{"formula": "TiW4", "sg": "R-3m", "xc": "HSE06 hybrid DFT", "remark": "without LO-TO splitting", "maximum zone-center phonon frequency (no LO-TO splitting) [cm-1]": 296}